When Ga3Zn4AgSr2 (P-4m2, tetragonal) is calculated with r2SCAN meta-GGA, the Re(ε) at 633 nm is -4.0 and the absorptive part ε2 of the complex permittivity for 633 nm light is 19. We ran r2SCAN+SOC on InSbSe3 (Cmc2_1, orthorhombic) (remark: The undoped crystal's own electrons and holes change the coefficient by 10 μV/K or more up to 10¹⁸ per cm³ at 600 K and up to 10¹⁹ at 900 K, and the second set's often at heavier doping and lower temperature too. Those values, of which some even have their sign reversed, hang on the gap, and on giving electrons and holes the same relaxation time. r2SCAN usually makes a gap too narrow. HSE06 gives these bands a gap of 0.58 eV) and found that its intrinsic c-axis thermopower at 600 K is -10 μV K⁻¹ and its intrinsic c-axis thermopower at 900 K is -34 μV K⁻¹. We ran HSE06 hybrid DFT on a pair made of an oxygen substitutional on nitrogen and interstitial nitrogen in 2H-aluminum nitride (remark: O_N–N_i(+2) is lower with its parts further apart; the host may rearrange around O_N–N_i(+2)) and found that its total magnetic moment in charge state +2 is 0 μB. When AuCsI2Br (I4/mmm, tetragonal) is calculated with r2SCAN+rVV10, the 5p-projected electron count per Cs site in the occupied bands is 6.0, the VBM-referenced center of mass of the occupied Cs 5p partial DOS is -7.77 eV, the 5d-projected electron count per Au site in the occupied bands is 9.5, the VBM-referenced center of mass of the occupied Au 5d partial DOS is -3.67 eV, the 5p-projected electron count per I site in the occupied bands is 5.3 and the VBM-referenced center of mass of the occupied I 5p partial DOS is -1.95 eV.